Calculated properties

compound & method & cell volume V (4 atoms) [Å³] & volume per atom [Å³] \\
\hline
Ni & DFT-PBE & 43.48 & 10.87 \\